With r2SCAN+rVV10, we obtain for iron disulfide (100) on top of AlGaAs₂(001) [zincblende (100)] a minimum interfacial distance of 2.40 angstrom. Calculations on niobium arsenide (001) on top of silver hexafluoroantimonate (100) with r2SCAN+rVV10 yield a minimum interfacial distance of 2.00 angstrom. With r2SCAN+rVV10, we obtain for magnesium(0001) on top of hexagonal cadmium sulfide (0001)A a minimum interfacial distance of 2.43 angstrom and an interface dipole (ID) of -0.754 eV. Calculations on ZrW₂(110) on top of cubic germanium telluride (110) with r2SCAN+rVV10 yield a minimum interfacial distance of 2.43 angstrom and an interface dipole (ID) of -0.821 eV. With r2SCAN+rVV10, we obtain for cobalt disilicide (111) on top of RbLuO₂(101̄4) a minimum interfacial distance of 1.70 angstrom and an interface dipole (ID) of 3.27 eV. Calculations on copper dialuminide (110) on top of t-ZrO₂(001) with r2SCAN+rVV10 yield a minimum interfacial distance of 1.79 angstrom and an interface dipole (ID) of 0.72 eV. Calculations on trigonal silica(011̄1) on top of zirconium diselenide (0001) with r2SCAN+rVV10 yield a minimum interfacial distance of 2.03 angstrom. With r2SCAN+rVV10, we obtain for copper germanium telluride (010) on top of molybdenum diselenide (0001) a minimum interfacial distance of 3.42 angstrom and an interface dipole (ID) of 0.01 eV. With r2SCAN+rVV10, we obtain for Ta₂GaC(0001) on top of praseodymium oxybromide (001) a minimum interfacial distance of 2.67 angstrom and an interface dipole (ID) of 1.24 eV. Calculations on Fm-3m Au(110) on I-42d CdGeAs2(110) with r2SCAN+rVV10 yield a minimum interfacial distance of 2.48 angstrom and an interface dipole (ID) of 0.370 eV. Calculations on tantalum diboride (101̄1) on top of cubic zirconia(110), coincidence cell 2 with r2SCAN+rVV10 yield a minimum interfacial distance of 1.99 angstrom and an interface dipole (ID) of 1.83 eV. Calculations on cubic tantalum nitride (100) on top of strontium titanate (100) with r2SCAN+rVV10 yield a minimum interfacial distance of 2.06 angstrom and an interface dipole (ID) of -0.78 eV. Calculations on AlGaN₂(010) [wurtzite (10-10)] on top of zinc metasilicate (100) with r2SCAN+rVV10 yield a minimum interfacial distance of 1.92 angstrom. With r2SCAN+rVV10, we obtain for Pm-3m Ba3SnO(111) on P21/c BaO2H2(001) a minimum interfacial distance of 1.81 angstrom and an interface dipole (ID) of 1.32 eV. With r2SCAN+rVV10, we obtain for iron carbide (010) on top of BaMg₂P₂(0001), coincidence cell 2 a minimum interfacial distance of 2.32 angstrom and an interface dipole (ID) of 1.47 eV. Calculations on Gd₂BiO₂(103) on top of CaGa₄O₇(100) with r2SCAN+rVV10 yield a minimum interfacial distance of 1.90 angstrom and an interface dipole (ID) of -0.98 eV. With r2SCAN+rVV10, we obtain for gold(110) on top of scandium vanadate (101) a minimum interfacial distance of 2.35 angstrom and an interface dipole (ID) of 0.618 eV. With r2SCAN+rVV10, we obtain for Fm-3m YSe(100) on F-43m InSb(100) a minimum interfacial distance of 2.99 angstrom and an interface dipole (ID) of -1.54 eV. With r2SCAN+rVV10, we obtain for Ti₂AlC(0001) on top of zinc-blende boron nitride (110) a minimum interfacial distance of 2.00 angstrom and an interface dipole (ID) of -0.551 eV. With r2SCAN+rVV10, we obtain for indium phosphate (011) on top of tungsten trioxide (001) a minimum interfacial distance of 2.06 angstrom and an interface dipole (ID) of 0.93 eV. With r2SCAN+rVV10, we obtain for copper niobium sulfide (110) on top of yttrium chromite (001) a minimum interfacial distance of 1.90 angstrom. With r2SCAN+rVV10, we obtain for P63/mmc Hf(10-11) on C2/m Ga4GeO8(001) a minimum interfacial distance of 2.05 angstrom and an interface dipole (ID) of -1.25 eV. Calculations on P6/mmm TiB2(10-11) on Fm-3m MgO(100), fit 2 with r2SCAN+rVV10 yield a minimum interfacial distance of 2.24 angstrom and an interface dipole (ID) of 1.65 eV. Calculations on TiIr₃(110) on top of antimony trisulfide (100), coincidence cell 2 with r2SCAN+rVV10 yield a minimum interfacial distance of 2.33 angstrom and an interface dipole (ID) of -0.635 eV. Calculations on silicon ditelluride (0001) on top of aluminum arsenide (110) with r2SCAN+rVV10 yield a minimum interfacial distance of 2.61 angstrom and an interface dipole (ID) of 0.19 eV. Calculations on I41/amd BaCu2O2(001) on Fd-3m CoCr2O4(100) with r2SCAN+rVV10 yield a minimum interfacial distance of 1.82 angstrom and an interface dipole (ID) of -2.22 eV. With r2SCAN+rVV10, we obtain for P-62m TaN(10-11) on R-3m RbSmO2(10-14) a minimum interfacial distance of 2.03 angstrom and an interface dipole (ID) of 3.56 eV. With r2SCAN+rVV10, we obtain for Fm-3m Al(100) on Fm-3m CeO2(111) a minimum interfacial distance of 1.81 angstrom and an interface dipole (ID) of -0.213 eV. Calculations on P-6m2 MoP(0001) on Fm-3m Li2O(111) with r2SCAN+rVV10 yield a minimum interfacial distance of 2.40 angstrom and an interface dipole (ID) of 3.66 eV. With r2SCAN+rVV10, we obtain for titanium(0001) on top of BaZrN₂(001), coincidence cell 2 a minimum interfacial distance of 1.97 angstrom and an interface dipole (ID) of 4.08 eV. With r2SCAN+rVV10, we obtain for nickel arsenide (101̄0) on top of cesium oxide (0001) a minimum interfacial distance of 3.58 angstrom and an interface dipole (ID) of 3.47 eV. With r2SCAN+rVV10, we obtain for Sc₅Si₃(0001) on top of rhombohedral alumina(0001) a minimum interfacial distance of 2.19 angstrom and an interface dipole (ID) of -0.19 eV.